DFT results

DFT (PBEsol) gives MnGe$_4$Se$_5$ (space group I4) a cell volume of 418.9 Å³, a number of atoms in the cell of 20 and a volume per atom of 20.94 Å³. r2SCAN+rVV10 predicts that LiAl3Sb2Te2 (space group P-4m2) has a cell volume of 234.7 Å³, a number of formula units Z of 1 and a volume per atom of 29.34 Å³. DFT (PBE) predicts that VCoSi (space group Pnma) has a cell volume (Z = 4) of 145.5 Å³. DFT (PBEsol) gives Al$_4$GeO$_8$ (space group C2/m) a cell volume of 259.2 Å³, a number of formula units Z of 2 and a volume per atom of 9.971 Å³. DFT (PBEsol) gives Cd$_5$S$_3$Se$_2$ (space group R3m) a cell volume (hexagonal axes) of 784.0 Å³ and a number of formula units Z of 3. rVV10 gives 1T-hafnium diselenide (space group P$\bar{3}$m1) a cell volume (3 atoms) of 77.30 Å³ and a volume per atom of 25.77 Å³. r2SCAN meta-GGA predicts that Ru$_7$Rh$_3$ intermetallic (space group P$\bar{6}$m2) has a cell volume of 136.3 Å³, a number of atoms in the cell of 10 and a volume per atom of 13.63 Å³. r2SCAN meta-GGA gives Sr$_3$ZnTa$_2$O$_9$ (strontium zinc tantalate) (space group P$\bar{3}$m1) a cell volume (Z = 1) of 194.1 Å³ and a volume per atom of 12.94 Å³. r2SCAN meta-GGA gives the strontium thorium tantalum oxide SrThTa$_2$O$_8$ (space group P2) a cell volume (Z = 1) of 162.4 Å³ and a volume per atom of 13.53 Å³. r2SCAN+rVV10 gives AlB2-type niobium diboride a cell volume of 27.59 Å³ and a number of atoms in the cell of 3. r2SCAN meta-GGA gives Sr$_2$Cu$_3$Zn$_5$ intermetallic (space group P$\bar{4}$m2) a cell volume (10 atoms) of 190.2 Å³ and a volume per atom of 19.02 Å³. r2SCAN+rVV10 predicts that K2TmSbTe4 (space group P2/m) has a cell volume (8 atoms) of 276.8 Å³. r2SCAN+U predicts that NaCaFe6Ti7TaO24 (space group R3) has a cell volume (hexagonal axes, 120 atoms) of 1262 Å³. r2SCAN meta-GGA predicts that Sc3ZnB5 (space group P-3m1) has a cell volume (Z = 2) of 205.9 Å³. r2SCAN meta-GGA gives Ca$_4$Pd$_3$ intermetallic (space group P6/mmm) a cell volume (7 atoms) of 166.0 Å³ and a volume per atom of 23.72 Å³. r2SCAN+rVV10 predicts that monoclinic MoFeBi<sub>2</sub>O<sub>7</sub> (space group Cc) has a cell volume (44 atoms) of 580.4 Å³. r2SCAN meta-GGA predicts that the potassium palladium hydride K$_2$PdH$_5$ (space group I4/mmm) has a cell volume (Z = 4) of 515.5 Å³. DFT-LDA predicts that Al3PSb2 (space group P3m1) has a cell volume (12 atoms) of 305.1 Å³. DFT (PBE) gives the cesium mercury tin selenide Cs$_2$HgSn$_3$Se$_8$ (space group P2$_1$2$_1$2$_1$) a cell volume of 2118 Å³ and a number of formula units Z of 4. HSE06 hybrid DFT gives MgCdHg2S4 (space group Pmm2) a cell volume of 200.2 Å³, a number of atoms in the cell of 8 and a volume per atom of 25.03 Å³. PET-OMat-S (machine-learned potential) gives the barium titanium vanadium oxide BaTiV$_2$O$_8$ (space group P$\bar{3}$m1) a cell volume of 195.8 Å³ and a number of atoms in the cell of 12. DFT (PBEsol) gives Hg$_3$STe$_2$ (space group P$\bar{3}$m1) a cell volume (Z = 1) of 148.8 Å³. r2SCAN meta-GGA predicts that InAlN2 (space group Pna21) has a cell volume of 203.5 Å³ and a number of formula units Z of 4. r2SCAN+SOC gives the radium lanthanum molybdenum oxide Ra$_2$LaMoO$_6$ (space group Fm$\bar{3}$m) a cell volume of 657.0 Å³ and a number of formula units Z of 4.